## LaAgZnAl2 (I-4m2, tetragonal)
r2SCAN results
electric field gradient Vzz at Zn: -2.49 ×10²¹ V/m²
(Vxx − Vyy)/Vzz at the Zn site: 0.00
abs(CQ) for Zn: 7.33 MHz
Zn NQR frequency ν_NQR (highest line): 2.20 MHz
electric field gradient Vzz at Al: 0.36 ×10²¹ V/m²
(Vxx − Vyy)/Vzz at the Al site: 0.59